First-principles data

Q: What does r2SCAN give for cubic Al₃CuLa₄O₁₂ (Im3̄m, #229)?
A: The shear modulus is 134 GPa, the Young's modulus is 330 GPa, the Poisson ratio is 0.23, the density is 6.72 g/cm³, the hydrostatic bulk modulus is 206 GPa and the universal anisotropy index is 0.06.

Q: What does r2SCAN+SOC give for the (110) surface plane of tetragonal La₃Ba (P4/mmm, #123) (10.5-Å-thick slab)?
A: The density of states within about 0.2 eV of the Fermi level is 1.711 states/eV per atom.

Q: What does HSE06 give for cubic ordered Ba₀.₂₅Sr₀.₇₅O (Pm3̄m, #221)?
A: The calculated smallest direct gap is 3.915 eV.

Q: What does optB86b-vdW give for orthorhombic SrNH (Pnma, #62)?
A: The volume is 14 Å³ per atom.